Simulation summary

S1 Sb2 (P-3m1, no. 164); G₀W₀@HSE06 with spin-orbit coupling; signed inversion gap at the G0W0 level (negative when bands are inverted): -1.36 eV; classification margin from one-shot GW: 0.74 eV